Crystal	Space group	Case	Functional	Remark	Result
TiNb3C2P2	P3m1	Bi substituting for P (next to 3 Nb and 3 Ti), 1 in 8	DFT-PBEsol	-	density of states N(E) averaged over approximately E_F ± 0.4 eV 0.302 states/eV per atom
Ba4W2SO7	C2/m	-	DFT-HSE06	-	density of states N(E) averaged over approximately E_F ± 0.4 eV 0.227 states/eV per atom
FeCu2	P21/m	using the FeIr2 cell parameters	BEEF-vdW	-	density of states N(E) averaged over approximately E_F ± 0.4 eV 1.036 states/eV per atom; largest on-site spin moment 2.813 μ_B
Sc4C2SSe	P-6m2	nitrogen dopant on a carbon site (N(C)), 1 out of 8	r²SCAN+SOC	-	density of states N(E) averaged over approximately E_F ± 0.4 eV 0.155 states/eV per atom
ScAuAl	P-62c	-	DFT-HSE06	-	density of states N(E) averaged over approximately E_F ± 0.4 eV 0.338 states/eV per atom
Ca4Cu3Al	Pmm2	platinum dopant on a copper site (Pt(Cu)) (site 1 of 3), 1 out of 12	BEEF-vdW	-	density of states N(E) averaged over approximately E_F ± 0.4 eV 0.651 states/eV per atom
PbOsO3	I41/amd	neutral osmium vacancy defect (Vac(Os)), supercell size: 40 atoms	r²SCAN+SOC	-	density of states N(E) averaged over approximately E_F ± 0.4 eV 0.522 states/eV per atom
CaAu6Zn6	C2/m	neutral zinc vacancy defect (Vac(Zn)) (site 2 of 2), supercell size: 26 atoms	DFT-r2SCAN	-	density of states N(E) averaged over approximately E_F ± 0.4 eV 0.290 states/eV per atom
TiMnIrRu	P4/nmm	-	DFT-r2SCAN	-	density of states N(E) averaged over approximately E_F ± 0.4 eV 0.586 states/eV per atom; spin polarisation near the Fermi level 70.21 %; largest on-site spin moment 3.900 μ_B; total energy with respect to the F-43m-ordered phase 0.913 meV/atom
β1-Cu3Al	Fm-3m	lithium dopant on a copper site (Li(Cu)) (next to 4 Al and 4 Cu), 8.33% Li substitution	DFT-PBEsol	doubtful	density of states N(E) averaged over approximately E_F ± 0.4 eV 0.294 states/eV per atom
BaCoGa6	P4/mmm	zinc dopant on a gallium site (Zn(Ga)) (next to 5 Ga), 16.7% Zn substitution	DFT (LDA)	-	density of states N(E) averaged over approximately E_F ± 0.4 eV 0.539 states/eV per atom
YCuAl2	C2/m	La substituting for Y (20-fold site), 1 in 9	r²SCAN+SOC	-	density of states N(E) averaged over approximately E_F ± 0.4 eV 0.495 states/eV per atom
V15Rh	Pm-3m	neutral V vacancy (site 3 of 4), 32-atom cell	DFT-r2SCAN	-	density of states N(E) averaged over approximately E_F ± 0.4 eV 1.290 states/eV per atom
Zr4O	Pm-3m	neutral zirconium vacancy defect (Vac(Zr)) (12-fold site), supercell size: 40 atoms	DFT-r2SCAN	-	density of states N(E) averaged over approximately E_F ± 0.4 eV 0.784 states/eV per atom
CrRh2S4	Fd-3m	-	LDA (VWN)	-	density of states N(E) averaged over approximately E_F ± 0.4 eV 0.645 states/eV per atom; largest on-site spin moment 2.837 μ_B
Pt2Si3	P63/mmc	cobalt dopant on a silicon site (Co(Si)) (4-fold site), 1 out of 18	DFT-HSE06	-	density of states N(E) averaged over approximately E_F ± 0.4 eV 0.249 states/eV per atom